Li2AuSCl (space group Pnma) by DFT-r2SCAN → crystal density 4.07 g/cm^3, energy relative to competing phases 65 meV/atom, cohesive energy (E_coh) 3.43 eV atom⁻¹